Simulation summary

We ran DFT (PBEsol) on AgHg2AlS4 [I-42m, #121] and found that its conventional cell volume (Z = 2) is 366.8 Å³.